Computed values

Task: estimate the r2SCAN+rVV10 result for tetragonal C$_{14}$H$_{24}$FeKN$_8$ (I4/m).
Answer: E above hull 189 meV per atom, atomisation energy per atom 4.41 eV per atom and ρ$_{calc}$ 1.48 g/cc

Task: estimate the HSE06 result for NiFeBr6 (C2/m).
Answer: largest magnitude of the magnetisation integrated over one Fe-centred atomic sphere 4.02 μ_B, largest magnitude of the magnetisation integrated over one Ni-centred atomic sphere 1.42 μ_B and largest magnitude of the magnetisation integrated over one Br-centred atomic sphere 0.20 μ_B

Task: estimate the HSE06 with spin–orbit coupling result for n-type conduction in monoclinic ordered Ba$_{1.5}$Sr$_{0.5}$NF (Cm).
Answer: thermoelectric power (TEP) at 300 K with doping of 1e+18 per cubic centimetre -523 uV/K, thermoelectric power (TEP) at 300 K with doping of 1e+19 per cubic centimetre -328 uV/K, thermoelectric power (TEP) at 300 K with doping of 1e+20 per cubic centimetre -153 uV/K and thermoelectric power (TEP) at 300 K with doping of 1e+21 per cubic centimetre -38 uV/K

Q: What does r2SCAN+U shifted to the HSE06 gap give for triclinic Bi$_2$V$_3$(PO$_4$)$_6$ (P1)?
A: The static refractive index n(0) is 1.98, the optical dielectric constant is 3.93, the real refractive index (589 nm) is 2.05, the long-wavelength Δn is 0.078, the birefringence at 589 nm is 0.207 and the direct absorption edge (α = 1 μm⁻¹) is 1.98 eV.

Q: What does HSE06 give for Ta2V3Fe (R-3m)?
A: The calculated energy gap is 0.00 eV.

Q: What does r2SCAN+rVV10 give for monoclinic CsPrTiS$_4$ (P2$_1$/m)?
A: The electron DOS effective mass is 3.2 m_0, the effective density of states at the conduction band edge at 300 K is 1.4e+20 cm⁻³, the splitting between the lowest and second-lowest conduction bands is 0.06 eV, the hole effective mass is 1.3 m_0, the hole DOS mass m$_{dh}$ is 2.9 m_0 and the valence-band effective DOS at 300 K is 1.3e+20 cm⁻³.

Q: What does r2SCAN give for orthorhombic LaBS$_3$ (Pna2$_1$) (absolute temperature 300 K)?
A: The cutoff frequency for 50% of the phonon heat transport is 41 cm^-1 and the cutoff frequency for 90% of the phonon heat transport is 101 cm^-1.

Task: estimate the r2SCAN with spin–orbit coupling result for free holes in tetragonal Pt$_2$CuAl (P4/mmm) (remark: The undoped crystal's own electrons and holes change the coefficient by 10 μV/K or more up to 10²¹ per cm³ at 300 K, up to 10²¹ at 600 K and up to 10²¹ at 900 K, and the second set's often at heavier doping and lower temperature too. Those values hang on the overlap, and on giving electrons and holes the same relaxation time).
Answer: thermoelectric power (TEP) at 600 K with doping of 1e+18 per cubic centimetre 10 uV/K, thermoelectric power (TEP) at 600 K with doping of 1e+19 per cubic centimetre 10 uV/K, thermoelectric power (TEP) at 600 K with doping of 1e+20 per cubic centimetre 10 uV/K and thermoelectric power (TEP) at 600 K with doping of 1e+21 per cubic centimetre 10 uV/K

Q: What does r2SCAN give for Ti6C2O3N (C2/m)?
A: The Drude plasma frequency is 5.09 eV, the Fermi-surface rms average of v$_F$ is 4.81 ×10⁵ m/s, the figure of merit ρ$_{0λ}$ is 9.83 ×10⁻¹⁶ Ω m², the minimum plasma frequency is 2.81 eV, the largest principal plasma frequency is 5.99 eV and the ρλ product along the best axis is 7.35 ×10⁻¹⁶ Ω m².

Q: What does r2SCAN give for monoclinic ordered Ta$_{2.5}$Nb$_{2.5}$Si$_3$ (Cm)?
A: The C$_{44}$ is 95.7 GPa, the C$_{55}$ is 138 GPa, the C$_{66}$ is 94.5 GPa, the C$_{15}$ is 0.7 GPa, the C$_{25}$ is 0.2 GPa and the C$_{35}$ is 1.2 GPa.

Task: estimate the r2SCAN+rVV10 result for a film of hexagonal BN(0001) on BiOI(001).
Answer: ideal work of separation (W$_{sep}$) 0.27 J m⁻², shortest interatomic distance across the interface 3.58 Å and interface dipole potential step ΔV -0.18 eV

Q: What does r2SCAN give for tetragonal LaPt$_2$GaAl (P4/nmm)?
A: The modulus of the gallium nuclear quadrupole coupling e²Qq/h is 8.25 MHz, the highest Ga NQR frequency is 4.13 MHz, the principal EFG component V$_{zz}$ at the Al site is -1.08 ×10²¹ V/m², the asymmetry parameter of the electric field gradient at Al is 0.00, the modulus of the aluminum nuclear quadrupole coupling e²Qq/h is 3.82 MHz and the highest Al NQR frequency is 1.15 MHz.